Computed values

We ran OFR2 on Mg$_{2}$Ni (C2/m, no. 12) and found that its unit cell volume (6 atoms) is 96.36 Å³ and its volume per atom is 16.06 Å³.
When Ba$_{3}$SSi (Pm$\bar{3}$m, no. 221) is calculated with PBEsol, the unit cell volume is 201.7 Å³ and the number of formula units Z is 1.
When Cs4Sc5S10 (C2/m) is calculated with r2SCAN, the unit cell volume (Z = 2) is 1018 Å³.
We ran vdW-DF2 on GaNbO4 (P2/c) and found that its cell volume V (12 atoms) is 137.9 Å³.
When Ti4MoWAl6 (C2/m) is calculated with r2SCAN-L, the unit cell volume is 373.1 Å³ and the number of formula units Z is 2.
When Ba$_{3}$S$_{8}$Si$_{2}$Sr (C2, no. 5) is calculated with rev-vdW-DF2, the cell volume V is 777.6 Å³ and the number of formula units Z is 2.
We ran HSE06 on Be$_{3}$CdTe$_{4}$ (Pmm2, no. 25) and found that its volume of the unit cell (Z = 1) is 201.2 Å³ and its volume per atom is 25.15 Å³.
We ran LDA on Ga$_{2}$SSe (P3m1, no. 156) and found that its unit-cell volume is 175.7 Å³, its number of formula units Z is 2 and its volume per atom is 21.96 Å³.
We ran r2SCAN on AsGeTe (P3m1, no. 156) and found that its unit-cell volume is 69.69 Å³ and its number of atoms in the cell is 3.
When Co$_{2}$NiY$_{3}$ (P4/mmm, no. 123) is calculated with r2SCAN, the unit cell volume is 115.9 Å³, the number of atoms in the cell is 6 and the volume per atom is 19.32 Å³.
When AsGa$_{2}$P (P3m1, no. 156) is calculated with PET-OMAD-S (machine-learned potential), the volume of the unit cell is 85.44 Å³ and the number of formula units Z is 1.
We ran r2SCAN on NaO$_{8}$ (R$\bar{3}$m, no. 166) and found that its unit cell volume (hexagonal axes, 27 atoms) is 405.0 Å³ and its volume per atom is 15.00 Å³.
When Ta$_{2}$Ti$_{2}$W$_{3}$ (R$\bar{3}$m, no. 166) is calculated with EAM (force field), the volume of the unit cell (hexagonal axes, Z = 3) is 354.8 Å³.
When CaPPd$_{2}$Si (I4mm, no. 107) is calculated with r2SCAN-L, the unit cell volume is 171.1 Å³ and the number of atoms in the cell is 10.
When SrTl (Pm$\bar{3}$m, no. 221) is calculated with r2SCAN, the unit-cell volume (Z = 1) is 67.16 Å³.
We ran LDA on Pb$_{3}$S$_{5}$SnZn (I4mm, no. 107) and found that its cell volume V (20 atoms) is 460.0 Å³ and its volume per atom is 23.00 Å³.
We ran r2SCAN on Mn$_{3}$O$_{6}$Te (R$\bar{3}$, no. 148) and found that its unit cell volume (hexagonal axes, 60 atoms) is 721.8 Å³ and its volume per atom is 12.03 Å³.
When wurtzite GaN (P63mc) is calculated with HISS, the volume of the conventional unit cell is 44.54 Å³, the number of atoms in the cell is 4 and the volume per atom is 11.14 Å³.
When BeCsF$_{3}$ (P2$_{1}$2$_{1}$2$_{1}$, no. 19) is calculated with PET-MAD-S 1.6 (machine-learned potential) (remark: doubtful), the unit cell volume is 361.2 Å³ and the number of formula units Z is 4.
When CGeSi$_{2}$ (Fmm2, no. 42) is calculated with r2SCAN, the volume of the unit cell is 261.7 Å³ and the number of formula units Z is 4.
We ran PBEsol on Co3Si (P63/mmc) and found that its volume of the conventional unit cell (Z = 2) is 80.80 Å³.
When O$_{12}$PbPu$_{3}$Rb$_{2}$ (R$\bar{3}$m, no. 166) is calculated with r2SCAN, the unit cell volume (hexagonal axes, Z = 3) is 927.7 Å³.
We ran r2SCAN on SrGaS3 (Cmmm) and found that its cell volume V is 452.6 Å³ and its number of atoms in the cell is 20.
We ran PBEsol on Cs2CaClI3 (Immm) and found that its cell volume (14 atoms) is 621.3 Å³.